Compound  Symmetry  Functional  46 component of the elastic stiffness tensor in Voigt notation [GPa]
SiP  C2/m  r2SCAN+rVV10  21.5